[r2SCAN] O2 Pb1 Se1 Ti1 [P4/mmm]: unit-cell volume (Z = 1) = 82.48 Å³, volume per atom = 16.50 Å³
[r2SCAN] Mg2PtZn6 [P-3m1]: unit cell volume = 145.1 Å³, number of formula units Z = 1
[rev-vdW-DF2] magnesium indium sulfide [P6₃mc]: conventional cell volume (Z = 2) = 333.2 Å³
[r2SCAN] Ba1 Cr1 H1 O2 [P4/mmm]: unit-cell volume (5 atoms) = 60.70 Å³
[PBEsol] Ga2Al2PSbAs2 [Fmm2]: unit-cell volume = 750.9 Å³, number of atoms in the cell = 32
[PBEsol] Cs1 La1 O8 S2 [P-3m1]: unit-cell volume = 237.3 Å³, number of formula units Z = 1
[r2SCAN] Au1 La4 Pd1 Sn8 [Cm]: cell volume V (28 atoms) = 775.7 Å³, volume per atom = 27.70 Å³
[r2SCAN] Ba2Se3 [P-1]: unit cell volume = 171.5 Å³, number of formula units Z = 1, volume per atom = 34.31 Å³
[r2SCAN+rVV10] Be1 Mg1 Te2 [I-42d]: unit cell volume (16 atoms) = 439.0 Å³
[r2SCAN] TiW3Si2C6 [P3m1]: volume of the unit cell = 144.6 Å³, number of formula units Z = 1
[PBE] B1 magnesium selenide: conventional cell volume (Z = 4) = 167.2 Å³
[PBEsol] Al1 As5 Ga2 In2 [R3m]: cell volume (hexagonal axes) = 746.0 Å³, number of formula units Z = 3, volume per atom = 24.87 Å³
[r2SCAN+U] Al7 Cs1 Fe4 O17 [P6₃/mmc]: cell volume = 671.6 Å³, number of formula units Z = 2
[r2SCAN] La2 Sr1 [I4/mmm]: unit cell volume = 255.2 Å³, number of atoms in the cell = 6, volume per atom = 42.53 Å³
[r2SCAN] Au2 Cu1 Sn1 [P4/mmm]: unit cell volume (4 atoms) = 69.77 Å³
[r2SCAN] Lu7YO12 [I212121]: conventional cell volume (80 atoms) = 1122 Å³